Zr$_{8}$ON$_{2}$ in C2/m, #12, (N_O + O_N) defect complex, charge: 0 | DFT-r2SCAN | energy cost of swapping two nearby atoms 0.20 eV
Zr5Sn3O in P63/mcm, Sn and Zr on each other's sites, charge: 0 | DFT-r2SCAN | energy cost of swapping two nearby atoms 4.04 eV
1T-chromium diselenide, (Cr_Se + Se_Cr) defect complex, charge: 0 | r2SCAN+rVV10 | energy cost of swapping two nearby atoms 2.87 eV
inverse spinel zinc orthostannate in Imma, #74, (Sn_Zn + Zn_Sn) defect complex, charge: 0 | DFT-r2SCAN | energy cost of swapping two nearby atoms 0.49 eV
CaCuF$_{4}$ in I4/mcm, #140, (Ca_Cu + Cu_Ca) defect complex, charge: 0 | DFT-r2SCAN | energy cost of swapping two nearby atoms 1.70 eV
FeTi$_{2}$O$_{2}$(PO$_{4}$)$_{2}$ in P2$_{1}$/c, #14, (Fe_Ti + Ti_Fe) defect complex, charge: 0 | r2SCAN+U | energy cost of swapping two nearby atoms 1.34 eV
SrMn$_{2}$Sb$_{2}$ in P$\bar{3}$m1, #164, (Mn_Sr + Sr_Mn) defect complex, charge: 0 | r2SCAN+rVV10 | energy cost of swapping two nearby atoms 2.96 eV
Y$_{5}$Ru$_{2}$ in C2/c, #15, (Ru_Y + Y_Ru) defect complex, charge: 0 | DFT-r2SCAN | energy cost of swapping two nearby atoms 4.68 eV
Co$_{6}$Al$_{5}$Ge in Cmmm, #65, (Al_Ge + Ge_Al) defect complex, charge: 0 | DFT-r2SCAN | energy cost of swapping two nearby atoms 0.01 eV
CaBe2Ge2-type YIr$_{2}$Si$_{2}$, (Ir_Si + Si_Ir) defect complex, charge: 0 | DFT-r2SCAN | energy cost of swapping two nearby atoms 1.97 eV
AgMg$_{2}$InSe$_{4}$ in I$\bar{4}$2m, #121, (In_Mg + Mg_In) defect complex, charge: 0 | r2SCAN+rVV10 | energy cost of swapping two nearby atoms 0.30 eV
Cu$_{2}$ZrSn in P6$_{3}$/mmc, #194, (Cu_Sn + Sn_Cu) defect complex, charge: 0 | DFT-r2SCAN | energy cost of swapping two nearby atoms 1.95 eV